Simulation summary

crystal & symmetry & method & result \\
\hline
O6 Rh1 Sr3 Yb1 & R3̄c & DFT (r2SCAN) & net spin moment 0.0 μB per atom \\
P4₁2₁2 Ti₅Si₄(101)/P6₃/mmc C(0001) & - & r²SCAN+rVV10 & ideal work of separation 0.41 J m⁻²; shortest nearest-neighbour distance across the interface 2.37 Å; contact potential difference 0.17 eV \\
Pd1 Sb2 Y2 & R3m & DFT (r2SCAN) & shear modulus 40 GPa; Young's modulus E 101 GPa \\
Ca3 N6 Pu1 Th2 & C2/m & hybrid DFT (HSE06) & calculated bandgap 1.9 eV \\